Simulation summary

Crystal  Symmetry  Functional  Result
AlGaMgTe₄  I4̄  r2SCAN+rVV10  rms displacement along one axis at 298 K (Mg) 0.132 Å; rms displacement along one axis at 298 K (Ga) 0.123 Å; rms displacement along one axis at 298 K (Al) 0.115 Å; rms displacement along one axis at 298 K (Te) 0.118 Å
W₇Ta  P4/mmm  r2SCAN  rms displacement along one axis at 298 K (Ta) 0.046 Å; rms displacement along one axis at 298 K (W) 0.046 Å
BaSb2B4O12  C2/c  r2SCAN  rms displacement along one axis at 298 K (Ba) 0.115 Å; rms displacement along one axis at 298 K (Sb) 0.061 Å; rms displacement along one axis at 298 K (B) 0.078 Å; rms displacement along one axis at 298 K (O) 0.092 Å
ZrCs₂Se₃  Cmcm  r2SCAN+rVV10  rms displacement along one axis at 298 K (Cs) 0.187 Å; rms displacement along one axis at 298 K (Zr) 0.122 Å; rms displacement along one axis at 298 K (Se) 0.183 Å
CmCl₃  P6₃/m  r2SCAN  rms displacement along one axis at 298 K (Cm) 0.097 Å; rms displacement along one axis at 298 K (Cl) 0.108 Å
FeTh2Se5  C2/c  r2SCAN  rms displacement along one axis at 298 K (Fe) 0.117 Å; rms displacement along one axis at 298 K (Th) 0.089 Å; rms displacement along one axis at 298 K (Se) 0.094 Å
BeCN₂  I4̄m2  r2SCAN  rms displacement along one axis at 298 K (Be) 0.086 Å; rms displacement along one axis at 298 K (C) 0.077 Å; rms displacement along one axis at 298 K (N) 0.085 Å
wurtzite ZnTe  P63mc  r2SCAN+rVV10  rms displacement along one axis at 298 K (Zn) 0.122 Å; rms displacement along one axis at 298 K (Te) 0.104 Å
Sb₄Te₃  R3̄m  r2SCAN+rVV10  rms displacement along one axis at 298 K (Sb) 0.127 Å; rms displacement along one axis at 298 K (Te) 0.114 Å
CoF2  P42/mnm  r2SCAN+U  rms displacement along one axis at 298 K (Co) 0.082 Å; rms displacement along one axis at 298 K (F) 0.109 Å
Ga₂GeS  I4̄2d  r2SCAN  rms displacement along one axis at 298 K (Ga) 0.101 Å; rms displacement along one axis at 298 K (Ge) 0.094 Å; rms displacement along one axis at 298 K (S) 0.090 Å
KIn₃Cr₂O₁₄H₆  R3̄m  r2SCAN  rms displacement along one axis at 298 K (K) 0.156 Å; rms displacement along one axis at 298 K (In) 0.091 Å; rms displacement along one axis at 298 K (Cr) 0.097 Å; rms displacement along one axis at 298 K (O) 0.123 Å; rms displacement along one axis at 298 K (H) 0.171 Å